compound	space group	functional	r²SCAN fraction of the positive part of CTE(300 K) compensated by modes with γi < 0 [%]	r2SCAN full-QHA average linear CTE at room temperature [×10⁻⁶ K⁻¹]
LaNiP	P63/mmc, no. 194	r2SCAN	0.00	10.8